DFT results

crystal & symmetry & theory & remark & result \\
\hline
CdGe2O5 & P-1 & r²SCAN & - & volume of the conventional unit cell (16 atoms) 179.8 Å³; volume per atom 11.24 Å³ \\
AlIn2As3 & Cmc21 & r²SCAN & - & cell volume V (24 atoms) 633.7 Å³ \\
CoBa3N2O & P4/mmm & HSE & - & unit cell volume (7 atoms) 152.3 Å³ \\
Zr3Ti3W4Te3Se13S4 & P3 & r²SCAN & - & unit cell volume (30 atoms) 741.0 Å³ \\
TaWMo2N4 & P-3m1 & r²SCAN & - & cell volume V 81.52 Å³; number of formula units Z 1; volume per atom 10.19 Å³ \\
In2AlGa6Ag3La3 & F222 & optPBE-vdW & - & unit-cell volume (Z = 4) 1324 Å³ \\
YPbO & P4/nmm & r²SCAN & - & unit-cell volume (6 atoms) 126.1 Å³ \\
Ga2In2PAs3 & R3m & GGA-PBE & - & volume of the unit cell (hexagonal axes) 621.5 Å³; number of formula units Z 3 \\
SbAl2B2As5 & R3m & GGA-PBEsol & - & unit cell volume (hexagonal axes) 604.1 Å³; number of formula units Z 3; volume per atom 20.14 Å³ \\
ordered K0.5Na0.5Au2 & F-43m & BEEF-vdW & - & unit-cell volume 554.9 Å³; number of atoms in the cell 24 \\
Co3MoSi5 & P3m1 & GGA-PBEsol & - & cell volume 117.0 Å³; number of atoms in the cell 9 \\
AlRuLa2O6 & P4/mmm & GGA-PBEsol & - & volume of the unit cell 114.4 Å³; number of atoms in the cell 10 \\
MgGeP2 & Cm & GGA-PBEsol & - & unit cell volume 179.0 Å³; number of formula units Z 2; volume per atom 22.38 Å³ \\
LiHgZn7GaSe2S8 & P21 & r²SCAN+rVV10 & - & unit cell volume 822.8 Å³; number of formula units Z 2; volume per atom 20.57 Å³ \\
Cr2W & Fd-3m & optPBE-vdW & - & volume of the unit cell (24 atoms) 315.9 Å³ \\
Ag2Co3Ce & P6/mmm & GGA-PBEsol & doubtful & conventional cell volume 95.16 Å³; number of formula units Z 1; volume per atom 15.86 Å³ \\
AuC6F5 & Cmcm & rev-vdW-DF2 & - & unit cell volume (Z = 4) 629.1 Å³; volume per atom 13.11 Å³ \\
antiperovskite Mg3NSb & - & PET-OMat-S+D3(BJ) (machine-learned potential) & - & cell volume V (Z = 1) 80.47 Å³ \\
GeSi7C8 & F-43m & GGA-PBEsol & - & unit cell volume 674.4 Å³; number of formula units Z 4; volume per atom 10.54 Å³ \\
Ag3Cl8 & C2/m & r²SCAN+rVV10 & - & unit cell volume 541.4 Å³; number of formula units Z 2 \\
Cd2Zn3S3Te2 & R3m & r²SCAN+rVV10 & - & volume of the unit cell (hexagonal axes) 752.3 Å³; number of formula units Z 3; volume per atom 25.08 Å³ \\
Cr3NiNa4Se8 & R-3m & r²SCAN & - & volume of the conventional unit cell (hexagonal axes, 48 atoms) 981.1 Å³ \\
MoSSe & P-6m2 & CHGNet 0.3.0+D3(BJ) (machine-learned potential) & - & volume of the conventional unit cell 111.0 Å³; number of atoms in the cell 6 \\
PtXeF6 & P-1 & r²SCAN+D4 & - & volume of the conventional unit cell (16 atoms) 268.0 Å³ \\
Hf4Si3Ge & Pm & r²SCAN & - & unit-cell volume 137.7 Å³; number of formula units Z 1 \\
Na6OSI2 & Fm-3m & PBEsol+D3(BJ) & - & cell volume V (40 atoms) 909.9 Å³ \\
cubic ZrO2 & Fm-3m & r²SCAN & - & unit-cell volume 131.9 Å³; number of atoms in the cell 12; volume per atom 10.99 Å³ \\
SnZn2Hf2 & Cmmm & r²SCAN+rVV10+SOC & - & volume of the unit cell (Z = 2) 180.9 Å³ \\
ZnCa4O5 & C2/m & HSE & - & volume of the conventional unit cell 259.0 Å³; number of atoms in the cell 20; volume per atom 12.95 Å³ \\
Na2CdGeSe4 & Pc & r²SCAN+rVV10 & - & unit cell volume 453.4 Å³; number of formula units Z 2; volume per atom 28.34 Å³ \\
Ca4IrAlSi2 & I4/mcm & r²SCAN & - & cell volume V (Z = 4) 714.6 Å³ \\
FrNa4Br5 & Immm & GGA-PBEsol & - & unit cell volume (Z = 2) 630.7 Å³ \\